Simulation summary

crystal	symmetry	case	method	remark	result
Sc$_2$Ti$_2$V$_3$Mo$_5$B$_8$C$_4$	Amm2, #38	-	GGA-PBEsol	-	rigidity modulus 181 GPa; E-modulus 445 GPa
Mg31NiO32	Pm-3m	-	r2SCAN+U	-	Ni-site V$_{zz}$ 0.00 ×10²¹ V/m²
Mg$_2$SnSiN$_4$	I$\bar{4}$2m, #121	-	r²SCAN	-	E_above_hull 74 meV per atom; cohesive energy (E$_{coh}$) 4.67 eV per atom; calculated density 4.33 g/cm^3; SOC-corrected formation energy -0.859 eV per atom
melt-quenched amorphous MoNi	-	-	r²SCAN	a learned potential made the glass; some cells are partly ordered	specific heat capacity in the harmonic approximation at 100 K 0.193 kJ/(kg K); specific heat capacity in the harmonic approximation at 150 K 0.250 kJ/(kg K); specific heat capacity in the harmonic approximation at 200 K 0.278 kJ/(kg K); specific heat capacity in the harmonic approximation at 250 K 0.293 kJ/(kg K); specific heat capacity in the harmonic approximation at room temperature 0.301 kJ/(kg K); specific heat capacity in the harmonic approximation at 400 K 0.310 kJ/(kg K)
CrNi$_4$	I4/m, #87	keeping the WNi$_4$ lattice	r2SCAN+rVV10	-	electronic DOS in a window of about ±0.2 eV centered on the Fermi energy 1.300 states/eV per atom
Sc6RhO12	R-3	-	r²SCAN	-	Sc-site V$_{zz}$ -5.44 ×10²¹ V/m²; Sc quadrupolar asymmetry parameter η$_Q$ 0.46; Sc quadrupolar coupling constant C$_Q$ (absolute value) 28.9 MHz; highest zero-field quadrupole resonance frequency of the Sc nuclei 6.06 MHz; Rh-site V$_{zz}$ 1.97 ×10²¹ V/m²; Rh quadrupolar asymmetry parameter η$_Q$ 0.11
rhombohedral Ca₂CoWO₆	R3	-	r2SCAN+U	-	15 component of the elastic stiffness tensor in Voigt notation -2.0 GPa
RbCuCl$_3$	C2/c, #15	-	r²SCAN	-	m$_e$* (DOS) 12 m₀; 300 K effective density of conduction-band states N$_C$ 1e+21 per cm³; CB1–CB2 separation within the CBM spin channel 0.00 eV; effective mass (holes) 18 m₀; m$_h$* (DOS) 11 m₀; valence-band effective DOS at room temperature 9.3e+20 per cm³
La$_6$Al$_2$GeS$_{14}$	P3, #143	evaluated at temperature T = 600 K	r²SCAN	-	lattice thermal conductivity (κ$_l$) along [100] 0.91 W/(m K); phonon thermal conductivity along b 0.91 W/(m K); phonon thermal conductivity parallel to c 0.90 W/(m K)
Ba$_2$PaPuO$_6$	P2$_1$/c, #14	-	r²SCAN	-	shortest Pa–O bond length 2.18 angstrom; shortest Pu–O bond length 2.33 angstrom; shortest Ba–O bond length 2.68 angstrom
Zn$_{0.75}$Mg$_{0.25}$Se/Ge$_{0.875}$Sn$_{0.125}$ heterojunction on a (110) Ge$_{0.875}$Sn$_{0.125}$ substrate	-	-	HSE06+SOC	-	VBO (Zn$_{0.75}$Mg$_{0.25}$Se − Ge$_{0.875}$Sn$_{0.125}$) -1.90 eV; calculated energy gap of Zn$_{0.75}$Mg$_{0.25}$Se 2.47 eV; calculated energy gap of Ge$_{0.875}$Sn$_{0.125}$ 0.246 eV
Pd$_8$Au$_2$Te	Immm, #71	-	r²SCAN	-	reflectivity at 450 nm 54 %; reflectivity at 550 nm 57 %; reflectivity at 633 nm 62 %; reflectivity at 650 nm 63 %
AuPbBi	F$\bar{4}$3m, #216	-	MACE-MPA-0 (machine-learned potential)	-	B$_0$ 51 GPa
Ba$_3$Ag$_2$Si$_4$	C2/m, #12	-	r²SCAN	-	atomic volume 27.2 Å³/atom
SrPd$_2$GeSi	P4/nmm, #129	-	r²SCAN	-	imaginary part of the interband dielectric function at 3 eV 3.5; imaginary part of the interband dielectric function at 5 eV 6.7
NiGe on GaP(001)	-	-	r²SCAN	-	interfacial energy σ 1.10 J m⁻²
Ba$_2$Mg	I4/mmm, #139	-	r²SCAN	-	E_above_hull 7 meV per atom; cohesive energy (E$_{coh}$) 1.97 eV per atom; calculated density 3.27 g/cm^3
K$_3$TeCl	P2$_1$/m, #11	-	r2SCAN+rVV10 shifted to the HSE06 gap	-	calculated E$_{onset}$ − E$_g$ 0.27 eV; absorption threshold for vertical transitions at α = 10 μm⁻¹ 3.56 eV; direct optical absorption coefficient α at λ = 589 nm 0.00 per μm; η$_{max}$ of an ideal 0.5 μm thick solar cell (direct transitions only) 10.5 %
SrNi2O4	P21/m	at 300 K	r2SCAN+U	-	upper cut-off frequency enclosing 50% of the integrated spectral thermal conductivity κ(ω) 76 1/cm; upper cut-off frequency enclosing 90% of the integrated spectral thermal conductivity κ(ω) 252 1/cm
CsNa3I4	Cmmm	-	r2SCAN+rVV10	-	average volume of cesium atoms by Bader partitioning 37.8 Å^3; average volume of sodium atoms by Bader partitioning 11.2 Å^3; average volume of iodine atoms by Bader partitioning 59.8 Å^3
C$_{12}$H$_{18}$Cu$_4$I$_4$N$_4$	P$\bar{1}$, #2	-	r2SCAN+rVV10	-	B$_0$ 20 GPa
Li$_3$CaMnN$_3$	R$\bar{3}$, #148	-	r²SCAN	-	E_above_hull 0.0 meV per atom; cohesive energy (E$_{coh}$) 3.86 eV per atom; calculated density 3.04 g/cm^3
Ba3Ca	P-6m2	(11-20) surface, 4.2 Å film	WC	-	calculated bandgap energy 0.00 eV
Pt$_4$Ag$_7$	Cm, #8	-	r²SCAN	-	average Bader charge of Pt -0.29 e; average Bader charge of Ag 0.17 e
Sr$_2$RuO$_5$	P4/mcc, #124	-	r²SCAN	-	calculated bandgap energy 0.00 eV
Au$_3$Zn	Cmce, #64	-	r²SCAN	-	imaginary part of the interband dielectric function at 3 eV 8.6; imaginary part of the interband dielectric function at 5 eV 4.7
ZnInAsTe	R3m	(11-20) surface, ending in ZnInAsTe over ZnInAsTe	r2SCAN+rVV10	-	Δz of surface As (positive away from the slab center) 0.29 angstrom; Δz of surface Zn (positive away from the slab center) -0.48 angstrom; Δz of surface In (positive away from the slab center) -0.54 angstrom; Δz of surface Te (positive away from the slab center) 0.18 angstrom
Ca$_2$PtO$_4$	Cmmm, #65	at 6 GPa	GGA-PBEsol	-	atomic volume 13.6 Å³/atom
HfP$_2$	I4/mcm, #140	-	r²SCAN	-	total DOS at the Fermi energy calculated with SOC 0.13 per eV per atom; cohesive energy E$_c$ including the spin-orbit interaction 5.28 eV per atom
LaCr$_3$O$_6$	Pnma, #62	-	r2SCAN+U	-	atomic volume 11.2 Å³/atom
orthorhombic Sb$_2$S$_3$ (100) with a δ-NbN (100) overlayer	-	-	r2SCAN+rVV10 with HSE06 band edges	this method failed a lab check: a barrier's change between two metals on one substrate	electron barrier height 0.147 eV; hole barrier height 1.64 eV
K$_4$ZnSi$_2$O$_7$	P$\bar{1}$, #2	-	HSE06	-	calculated bandgap energy 4.50 eV